Simulation summary

r2SCAN gives orthorhombic Ta3WRu [Cmcm] an E_hull of 0.0 meV atom⁻¹, an atomization energy per atom of 7.93 eV/atom, a density of states at the Fermi level of 0.28 per eV per atom, a bare Sommerfeld coefficient of 3.25 mJ/(mol K²), a density of 16.58 g/cm³ and a SOC-corrected formation energy of -0.307 eV/atom.